First-principles data

Formula	Symmetry	Theory	Thermopower S (undoped, T = 600 K) [μV K⁻¹]
hexagonal NbNaS2	No. 194	HSE06 + spin-orbit coupling	-88